Calculations on GePN3 in Cc with AFQMC on cohesion (with the RPA's size correction) yield a cohesive energy by AFQMC of 4.668 eV per atom and a share of the cohesive energy that comes from correlation of 51 %. Calculations on Ca3Pd7Au2 in R-3m, No. 166 with DFT-r2SCAN yield a volume of 19 Å³/atom. With DFT-HSE06, we obtain for SrRhSi in P4/nmm, No. 129 (lattice parameters set to SrCoSi values) a lowest optical phonon at the zone centre (negative if imaginary) of 96.21 cm⁻¹. Calculations on InI (indium monoiodide) in Cmme, No. 67 with rVV10 yield a lowest optical phonon at the zone centre (negative if imaginary) of -54.19 cm⁻¹. With DFT-r2SCAN, we obtain for PtSnSb in P2_1/c, No. 14 a states at Fermi level with spin-orbit coupling of 0.32 per eV per atom. With DFT-r2SCAN, we obtain for La2PtSn3 in Cm, No. 8 a mean Bader charge (La) of 1.39 e, a mean Bader charge (Pt) of -1.51 e and a mean Bader charge (Sn) of -0.43 e. With DFT-r2SCAN, we obtain for La2NiSi3 in P6/mmm, No. 191 a bulk modulus of 96 GPa. With PET-OMat-S (machine-learned potential), we obtain for NaScSSe in P3m1, No. 156 a formation energy of -1.6 eV/atom. Calculations on Sr2MgAs2 in Cmc2_1, No. 36 with r²SCAN+rVV10 and r²SCAN yield a strongest infrared line of 151 cm-1, a strongest infrared line's intensity of 263 km/mol, a total infrared intensity of 1397 km/mol and a highest polar longitudinal frequency of 308 cm-1. With r²SCAN and HSE06, we obtain for AgTiMoO6 in P1, No. 1 a static dielectric constant of 24. Calculations on In3AsSe2S in Cm, No. 8 with r²SCAN+rVV10 yield a density of 5.04 g/cm³, an energy above competing phases of 37 meV/atom and a cohesive energy of 3.35 eV/atom. Calculations on SrMg6Al2 in P4/mmm, No. 123 with PET-OMat-S (machine-learned potential) (remark: without LO-TO splitting) yield a highest zone-center phonon of 310 cm-1. Calculations on AlAsO4 in P3121 (+0.75% biaxial strain in the (0001) plane) with HSE06+BSE yield a binding energy of the lowest direct exciton of 1.526 eV, an energy of the lowest bright exciton of 5.260 eV and a refractive index at 589 nm with excitons of 1.655. In the lab, unstrained AlAsO4 (trigonal, P3121) shows a refractive index of 1.596 (at 589.6 nm). Calculations on MnS2 (manganese disulphide) in P2_1/m, No. 11 with r²SCAN+rVV10 yield a hole density of states mass of 1.0 m_e, an effective density of valence states at 300 K of 2.5e+19 per cm³ and a distance to the next valence band of its spin of 0.02 eV. With DFT-r2SCAN, we obtain for VSi in P213 a colour CIELAB (L*) of 76, a colour CIELAB (a*) of 2, a colour CIELAB (b*) of 0.00 and a colour CIELAB (C*) of 2. With r²SCAN's bands fitted to HSE06's (with spin-orbit coupling), we obtain for Sb2TeSe2 in R3m, No. 160 (temperature: 600, bands: hse06, carriers: electrons, doping: 19) a band gap of the bands used, in HSE06 with spin-orbit coupling of 0.14 eV.